According to r²SCAN, Ti3ON [No. 161] has a mean ε2 of the transitions between bands from 800 to 2500 nm of 33.2, a mean absorption of a small sphere in water from 700 to 1350 nm of 5.0 μm² per μm³ and a mean absorption of a small sphere in water from 400 to 700 nm of 13.9 μm² per μm³.
At the r²SCAN level, the zirconium nitride Zr8N5 [No. 115] shows a mean ε2 of the transitions between bands from 800 to 2500 nm of 39.2, a mean absorption of a small sphere in water from 700 to 1350 nm of 4.9 μm² per μm³ and a mean absorption of a small sphere in water from 400 to 700 nm of 20.4 μm² per μm³.